BaYCuSeS₂ [Cmcm] was studied in r²SCAN+SOC, where its undoped thermopower at 900 K with ∇T along a equals -348 μV K⁻¹ and its Sb (undoped, 900 K) equals -632 μV K⁻¹.
Within r²SCAN+SOC, lead diselenide [I4/mcm] (remark: The undoped crystal's own electrons and holes change the coefficient by 10 μV/K or more up to 10²⁰ per cm³ at 300 K, up to 10²⁰ at 600 K and up to 10²⁰ at 900 K, and the second set's often at heavier doping and lower temperature too. Those values, of which some even have their sign reversed, hang on the overlap, and on giving electrons and holes the same relaxation time. r2SCAN can close a real gap. HSE06 gives these bands no gap) is found to have a S_undoped(300 K) of -27 μV K⁻¹, a S_undoped(600 K) of -24 μV K⁻¹ and a S_undoped(900 K) of -22 μV K⁻¹.
Within r²SCAN+SOC, Sc₂Rh₅SiB₂ [P4/mbm] (remark: The undoped crystal's own electrons and holes change the coefficient by 10 μV/K or more up to 10²¹ per cm³ at 300 K, up to 10²¹ at 600 K and up to 10²¹ at 900 K, and the second set's often at heavier doping and lower temperature too. Those values, of which some even have their sign reversed, hang on the overlap, and on giving electrons and holes the same relaxation time. r2SCAN can close a real gap. HSE06 gives these bands no gap) is found to have a S_undoped(300 K) of -11 μV K⁻¹, a S_undoped(600 K) of -22 μV K⁻¹ and a S_undoped(900 K) of -32 μV K⁻¹.
Within r²SCAN+SOC, TbAuSn [P63mc] (remark: The undoped crystal's own electrons and holes change the coefficient by 10 μV/K or more up to 10²⁰ per cm³ at 300 K, up to 10²⁰ at 600 K and up to 10²⁰ at 900 K, and the second set's often at heavier doping and lower temperature too. Those values, of which some even have their sign reversed, hang on the overlap, and on giving electrons and holes the same relaxation time. r2SCAN can close a real gap. In the DFT code and without spin-orbit coupling, HSE06 gives these bands no gap) is found to have a S_undoped(300 K) of -17 μV K⁻¹, a S_undoped(600 K) of -21 μV K⁻¹ and a S_undoped(900 K) of -21 μV K⁻¹.
Within HSE06+SOC, ReTe2 [P-1] is found to have a S_undoped(600 K) of 261 μV K⁻¹ and a S_undoped(900 K) of 210 μV K⁻¹.
alpha-Na₂PtO₃ was studied in r²SCAN+SOC, where its S_undoped(900 K) equals -262 μV K⁻¹.
Within r²SCAN+SOC, La₃Au₃Sb₄ [I4̄3d] (remark: The undoped crystal's own electrons and holes change the coefficient by 10 μV/K or more up to 10¹⁸ per cm³ at 600 K and up to 10¹⁹ at 900 K, and the second set's often at heavier doping and lower temperature too. Those values, of which some even have their sign reversed, hang on the gap, and on giving electrons and holes the same relaxation time. r2SCAN usually makes a gap too narrow. HSE06 gives these bands a gap of 0.77 eV) is found to have a S_undoped(600 K) of -368 μV K⁻¹ and a S_undoped(900 K) of -272 μV K⁻¹.
Within HSE06+SOC, Ge₇Si₉ [P1] is found to have an intrinsic Seebeck coefficient along the direction of highest electrical conductivity at 600 K of -8 μV K⁻¹, an intrinsic Seebeck coefficient along the direction of highest electrical conductivity at 900 K of 16 μV K⁻¹, an intrinsic Seebeck coefficient along the second most conductive axis at 600 K of -14 μV K⁻¹, an intrinsic Seebeck coefficient along the second most conductive axis at 900 K of 21 μV K⁻¹, a thermopower S at 600 K (undoped, direction of third-highest electrical conductivity) of 38 μV K⁻¹ and a thermopower S at 900 K (undoped, direction of third-highest electrical conductivity) of 31 μV K⁻¹.